Computed values

[r2SCAN+U] Li2FeRh3O8 (R-3m): field gradient Vzz (Li) = 0.05 ×10²¹ V/m², field gradient's asymmetry (Li) = 0.00, quadrupole coupling size (Li) = 0.051 MHz, highest NQR line (Li) = 0.026 MHz, field gradient Vzz (Fe) = 0.51 ×10²¹ V/m², field gradient's asymmetry (Fe) = 0.00
[r2SCAN with HSE06 band edges] ordered MgSn0.5Ge0.5N2 (Pmn2_1), C_N, site 4b at 0.23 0.82 0.11, in equilibrium with the phases into which the crystal would decompose (remark: further charges may be stable): formation energy with Fermi level in mid gap = 4.21 eV
[DFT (PBEsol)] zero-dimensional perovskite Cs4PbBr6 (R-3c): highest phonon at Γ with LO-TO splitting = 128 cm⁻¹
[r2SCAN+rVV10] LuPS4 (lutetium thiophosphate) (P2_1/c): bulk over shear modulus = 1.80, longitudinal sound speed = 3.31 km/s, transverse sound speed = 1.87 km/s, mean sound speed = 2.08 km/s, Debye temperature = 218 K, minimum lattice thermal conductivity = 0.49 W/(m K)
[hybrid DFT (HSE06)] Ti8Sr16O31 (P-1): calculated gap of one spin = 4.05 eV
[DFT (r2SCAN)] In2Ga2Ge (P4/mbm): volume = 22.4 Å³/atom
[DFT (r2SCAN)] Y3Ge7 (Cmmm): shear modulus = 44 GPa, Young's modulus = 110 GPa
[PET-OMAD-S (machine-learned potential)] SbInSe3 (P2_1/m): shear modulus (Hill average) = 18.98 GPa, Young's modulus (Hill average) = 47.32 GPa, Poisson's ratio (Hill average) = 0.247, longitudinal speed of sound in a polycrystal = 3.079 km/s, transverse speed of sound in a polycrystal = 1.785 km/s, elastic Debye temperature = 198.1 K
[DFT (LDA)] Hf2YB6 (P6/mmm): density of states within about 0.2 eV of the Fermi level = 0.152 states/eV per atom
[DFT (r2SCAN)] Y2ZnGeO6 (Cc): magnetic moment = 0.00 μB/atom
[DFT (r2SCAN)] AuSc4SiC2 (P-6m2): states at the Fermi level = 0.51 per eV per atom
[r2SCAN+rVV10] Mn2GeSe4 (I-42m), at 600 K: lattice thermal conductivity = 1.6 W/(m K), isotopically pure lattice thermal conductivity = 1.6 W/(m K), lattice thermal conductivity in 100 nm grains = 1.3 W/(m K), lattice thermal diffusivity = 1.0 mm²/s, isochoric heat capacity = 1.59 MJ/(m³ K), heat capacity weighted anharmonic linewidth percent of frequency = 3.8
[hybrid DFT (HSE06)] Tl3Pm2TmSe6 (C2/m) (remark: 4f levels left out): calculated least direct gap = 2.18 eV, calculated band gap with spin-orbit coupling = 1.60 eV, calculated least direct gap with spin-orbit coupling = 2.02 eV
[GW (G₀W₀@r2SCAN)] hexagonal mercuric oxide: quasiparticle weight at valence top = 0.74, quasiparticle weight at conduction bottom = 0.78
[DD-RSH-CAM] ordered MgTe0.75S0.25 (Pmn2_1), Te_S (remark: further charges may be stable): transition level above valence band (+2/0) = 0.13 eV, transition level below conduction band (+2/0) = 3.90 eV
[GFN1-xTB (tight binding)] ZnCu2Br4 (I-42m) (remark: doubtful): hole mass (harmonic mean over directions) = 3.320 m_e